Calculated properties

At the r²SCAN with HSE06 band edges level, the P_S defect in pyrite-type ruthenium disulphide (in the growth regime where the defect forms most readily) (remark: further charges may be stable) shows a formation energy with Fermi level at valence band top (charge 0) of 1.93 eV and a formation energy with Fermi level at valence band top (charge -1) of 1.99 eV. According to r²SCAN+rVV10 with HSE06 band edges, the V_Te defect in Ag2GeTe2S [Cmc21] (in the growth regime where the defect forms most readily) (remark: further charges may be stable) has a formation energy with Fermi level at valence band top (charge 0) of 1.02 eV. At the r²SCAN+rVV10 with HSE06 band edges level, the Cr_Cd defect in cadmoselite (cadmium(II) selenide) (in the growth regime where the defect forms most readily) shows a formation energy with Fermi level at valence band top (charge +2) of 0.06 eV, a formation energy with Fermi level at valence band top (charge +1) of 0.17 eV, a formation energy with Fermi level at valence band top (charge 0) of 0.90 eV and a formation energy with Fermi level at valence band top (charge -1) of 2.70 eV. According to r²SCAN with HSE06 band edges, Si on B's site in BaAl(BO3)F2 [P-62c] (in the growth that favours it most) (remark: further charges may be stable) has a formation energy with Fermi level at valence band top (charge +1) of -3.45 eV, a formation energy with Fermi level at valence band top (charge 0) of 2.99 eV and a formation energy with Fermi level at valence band top (charge -1) of 8.80 eV. At the r²SCAN with HSE06 band edges level, La on Sr's site in SrAl2O4 [P21] (site 2a at 0.2 0 0.03, in the growth that favours it most) (remark: further charges may be stable) shows a formation energy with Fermi level at valence band top (charge +1) of -4.08 eV. According to r²SCAN with HSE06 band edges, the N_O defect in ordered Mg0.75Zn0.25O [Cmmm] (4h site at (0.25, 0, 0.5), under the most favorable growth conditions for the defect) has a formation energy with Fermi level at valence band top (charge 0) of 3.17 eV and a formation energy with Fermi level at valence band top (charge -1) of 5.37 eV. At the r²SCAN with HSE06 band edges level, the V_Sb defect in rhodium diantimonide [P21/c] (at (0.35, 0.64, 0.13), Wyckoff 4e, for the growth condition that minimizes the defect's E_f) (remark: further charges may be stable) shows a formation energy with Fermi level at valence band top (charge 0) of 2.40 eV, a formation energy with Fermi level at valence band top (charge -1) of 2.41 eV, a formation energy with Fermi level at valence band top (charge -2) of 2.75 eV and a formation energy with Fermi level at valence band top (charge -3) of 3.18 eV. At the r²SCAN+rVV10 with HSE06 band edges level, the Al_i defect in zinc aluminum telluride [I-4] (in the growth regime where the defect forms most readily) shows a formation energy with Fermi level at valence band top (charge +1) of 0.88 eV, a formation energy with Fermi level at valence band top (charge 0) of 3.11 eV and a formation energy with Fermi level at valence band top (charge -1) of 5.34 eV. According to r²SCAN+rVV10 with HSE06 band edges, the V_O defect in C10H14B2CdCl4N2O4 [P-1] (Wyckoff position 2i (0.2, 0.2, 0.5), chemical potentials set by the decomposition products) has a formation energy with Fermi level at valence band top (charge 0) of 1.52 eV. At the r²SCAN with HSE06 band edges level, interstitial O in Mg2OSe [Pmmn] (in the growth that favours it most) (remark: further charges may be stable) shows a formation energy with Fermi level at valence band top (charge 0) of 2.06 eV, a formation energy with Fermi level at valence band top (charge -1) of 4.74 eV and a formation energy with Fermi level at valence band top (charge -2) of 6.66 eV. At the r²SCAN with HSE06 band edges level, the O_i defect in Sr2RhSbO6 [P21/c] (in the growth regime where the defect forms most readily) (remark: further charges may be stable) shows a formation energy with Fermi level at valence band top (charge 0) of 3.33 eV. At the r²SCAN with HSE06 band edges level, the Cd_Ag defect in triclinic disilver dimolybdate (Wyckoff position 2i (0.23, 0.73, 0.54), chemical potentials set by the decomposition products) (remark: further charges may be stable) shows a formation energy with Fermi level at valence band top (charge +1) of -0.90 eV and a formation energy with Fermi level at valence band top (charge 0) of 1.53 eV. At the r²SCAN with HSE06 band edges level, the Ni_Na defect in Na3BP2 [P21/c] (at (0.26, 0.71, 0.18), Wyckoff 4e, for the growth condition that minimizes the defect's E_f) shows a formation energy with Fermi level at valence band top (charge -3) of 9.51 eV. At the r²SCAN with HSE06 band edges level, the N_Se defect in Ag2Al2Se3S [C2] (4c position, (x, y, z) = (0.25, 0.73, 0.72), growth chemical potentials minimizing the defect's E_form) (remark: further charges may be stable) shows a formation energy with Fermi level at valence band top (charge 0) of 2.84 eV and a formation energy with Fermi level at valence band top (charge -1) of 3.38 eV. According to r²SCAN+rVV10 with HSE06 band edges, the O_Sb defect in chalcopyrite ZnSiSb2 (in the growth regime where the defect forms most readily) (remark: further charges may be stable) has a formation energy with Fermi level at valence band top (charge +1) of 2.63 eV, a formation energy with Fermi level at valence band top (charge 0) of 3.26 eV, a formation energy with Fermi level at valence band top (charge -1) of 3.39 eV, a formation energy with Fermi level at valence band top (charge -2) of 4.35 eV and a formation energy with Fermi level at valence band top (charge -3) of 5.13 eV. According to r²SCAN+rVV10 with HSE06 band edges, the N_As defect in Ba3Si2As4 [C2/c] (Wyckoff position 8f (0.25, 0.2, 0.29), at the chemical potential limit most favorable to the defect) has a formation energy with Fermi level at valence band top (charge +1) of 1.77 eV and a formation energy with Fermi level at valence band top (charge 0) of 1.90 eV.